BaZn2Sb2 (Pnma, No. 62); DFT (r2SCAN); elongation of the crystal's equilibrium form 1; Wulff shape flatness 1.049; fraction of the Wulff shape covered by the predominant {hkl} family 25 %; weighted surface energy of the Wulff shape 0.52 J/m²; formation energy E_f of 5 nm NPs -0.560 eV per atom; equilibrium morphology sphericity 0.96
Ti3V2Ge3 (P6_3/mcm, No. 193); r²SCAN+rVV10; elongation of the crystal's equilibrium form 1; Wulff shape flatness 1.09; fraction of the Wulff shape covered by the predominant {hkl} family 32 %; weighted surface energy of the Wulff shape 2.36 J/m²; formation energy E_f of 5 nm NPs -0.431 eV per atom; equilibrium morphology sphericity 0.97
Hf2Co2Zn (Immm); DFT (r2SCAN); elongation of the crystal's equilibrium form 1.03; Wulff shape flatness 1.05; fraction of the Wulff shape covered by the predominant {hkl} family 38 %; weighted surface energy of the Wulff shape 2.128 J/m²; formation energy E_f of 5 nm NPs -0.034 eV per atom; equilibrium morphology sphericity 0.96
YNiSi (Pnma, No. 62); DFT (r2SCAN); elongation of the crystal's equilibrium form 1.3; Wulff shape flatness 1.09; fraction of the Wulff shape covered by the predominant {hkl} family 46.8 %; weighted surface energy of the Wulff shape 1.35 J/m²; formation energy E_f of 5 nm NPs -0.641 eV per atom; equilibrium morphology sphericity 0.91